compound & space group & method & result \\
\hline
K2PtBi2 & Cmcm & r2SCANh & conventional cell volume (Z = 4) 671.4 Å³; volume per atom 33.57 Å³ \\
Sn2Te3Se & Cm & PBE+D3(BJ) & conventional cell volume (12 atoms) 343.9 Å³; volume per atom 28.66 Å³ \\
ZnPb$_3$Sn$_2$Te$_6$ & C2/m & PET-OMAD-S (machine-learned potential) & conventional cell volume (Z = 2) 736.5 Å³; volume per atom 30.69 Å³ \\
SnO$_2$ & P4$_2$/nmc & r2SCAN+D3(BJ) & conventional cell volume 67.69 Å³; number of formula units Z 2; volume per atom 11.28 Å³ \\
Mn$_2$CoNiGe$_2$ & P-6m2 & GGA-PBEsol & conventional cell volume (6 atoms) 71.50 Å³; volume per atom 11.92 Å³ \\
Ge3Sn2SiN8 & Pm & GGA-PBEsol & conventional cell volume 184.9 Å³; number of atoms in the cell 14; volume per atom 13.20 Å³ \\
ZrGeSi2O8 & Pm & MACE-MPA-0 (machine-learned potential) & conventional cell volume (Z = 1) 116.0 Å³ \\
MgZnGe$_2$As$_4$ & I-4 & PET-OMat-S (machine-learned potential) & conventional cell volume 393.2 Å³; number of formula units Z 2 \\
K$_3$Ba$_6$Bi$_2$SbO$_3$ & C2/m & r²SCAN & conventional cell volume 936.7 Å³; number of formula units Z 2 \\
CO$_2$ & Cmce & optB86b-vdW & conventional cell volume (Z = 4) 168.8 Å³ \\
Sb$_2$PTe$_3$ & Cm & rVV10 & conventional cell volume (Z = 8) 1519 Å³ \\
BaSrSnTiO$_6$ & Pmm2 & DFT-LDA & conventional cell volume (10 atoms) 127.4 Å³ \\